Calculated properties

Crystal & Symmetry & Theory & Result \\
\hline
cubic Re3Os & Pm-3n, no. 223 & PET-OMat-S (machine-learned potential) & cell volume V 120.9 Å³; number of formula units Z 2; volume per atom 15.11 Å³ \\
hexagonal La3CuGeSe7 & P6_3, no. 173 & vdW-DF3-opt1 & cell volume V (Z = 2) 602.0 Å³ \\
tetragonal Ca4SSe3 & P4/mmm, no. 123 & GGA-PBEsol & cell volume V 197.2 Å³; number of formula units Z 1 \\
W3Re & Pm-3n & MACE-MPA-0 (machine-learned potential) & cell volume V 124.6 Å³; number of formula units Z 2 \\
trigonal PtSeTe & P3m1, no. 156 & rev-vdW-DF2 & cell volume V 203.4 Å³; number of atoms in the cell 9 \\
monoclinic Al2BiAsTe4 & P2/m, no. 10 & r²SCAN & cell volume V 218.3 Å³; number of formula units Z 1; volume per atom 27.28 Å³ \\
hexagonal Nb4InC2P & P-6m2, no. 187 & r²SCAN & cell volume V (Z = 1) 118.4 Å³ \\
monoclinic Ca4Nb2O9 & P2_1/c, no. 14 & HSE & cell volume V (Z = 4) 765.6 Å³; volume per atom 12.76 Å³ \\
Hf2MnIr2PtAl2 & P-4m2 & SevenNet-0 (machine-learned potential) & cell volume V 125.4 Å³; number of formula units Z 1 \\
trigonal Pt3ZrS5Te3 & P3m1, no. 156 & r²SCAN+D3(BJ) & cell volume V (Z = 1) 262.6 Å³ \\
NaGaGeO4 & Pnma & HSE & cell volume V 289.2 Å³; number of formula units Z 4 \\
triclinic NiRhF4 & P-1, no. 2 & r²SCAN+U & cell volume V (Z = 2) 139.3 Å³; volume per atom 11.61 Å³ \\
tetragonal barium titanium selenide & P4mm, no. 99 & WC & cell volume V (5 atoms) 125.7 Å³ \\
monoclinic Al10Si2O19 & Pm, no. 6 & r²SCAN & cell volume V (Z = 1) 346.6 Å³; volume per atom 11.18 Å³ \\
Ta3CN2 & Amm2 & PET-OMat-S (machine-learned potential) & cell volume V (Z = 2) 140.9 Å³; volume per atom 11.75 Å³ \\
TaTc2Al & Fm-3m & r²SCAN & cell volume V 240.0 Å³; number of atoms in the cell 16 \\
cubic Ti3MnCr4 & Im-3m, no. 229 & r²SCAN & cell volume V 205.6 Å³; number of formula units Z 2 \\
RuAgP & P4/nmm & r²SCAN & cell volume V (Z = 2) 94.02 Å³; volume per atom 15.67 Å³ \\
hexagonal Sc2Os3Si & P6_3/mmc, no. 194 & r²SCAN & cell volume V (12 atoms) 192.2 Å³ \\
monoclinic TiMoGeSi3 & C2, no. 5 & MS0 & cell volume V (Z = 2) 168.8 Å³; volume per atom 14.07 Å³ \\
scheelite-type BaWO4 & I41/a & SCAN & cell volume V 400.6 Å³; number of atoms in the cell 24 \\
monoclinic CsNp(SO4)2 & P2_1/c, no. 14 & r²SCAN & cell volume V (Z = 4) 740.6 Å³; volume per atom 15.43 Å³ \\
rhombohedral ordered HgSe0.8Te0.2 & R3m, no. 160 & HSE & cell volume V (hexagonal axes) 918.5 Å³; number of atoms in the cell 30 \\
MoReMnB2 & Pnnm & GGA-PBE & cell volume V 209.6 Å³; number of atoms in the cell 20 \\
hexagonal barium fluoride & P-62m, no. 189 & GGA-PBEsol & cell volume V 155.6 Å³; number of formula units Z 3 \\
orthorhombic NbTa2Si6 & C222, no. 21 & GGA-PBE & cell volume V (18 atoms) 264.0 Å³ \\
YRhAgSi & Cmcm & GGA-PBEsol & cell volume V 295.4 Å³; number of formula units Z 4 \\
RuCoNiAl3 & P3m1 & BLYP & cell volume V (Z = 1) 77.72 Å³ \\
α-molybdenum disilicide & - & PET-MAD (a learned potential that was trained on r²SCAN), at its own relaxed structure and not DFT's & cell volume V (Z = 2) 79.74 Å³ \\
orthorhombic SrMnPtAs2 & F222, no. 22 & GGA-PBEsol & cell volume V (Z = 4) 395.5 Å³ \\
tetragonal LaGa6 & P4/nbm, no. 125 & r²SCAN+rVV10 & cell volume V (14 atoms) 280.4 Å³ \\
monoclinic dibromogermane & C2/c, no. 15 & r²SCAN+D4 & cell volume V 501.8 Å³; number of atoms in the cell 20; volume per atom 25.09 Å³ \\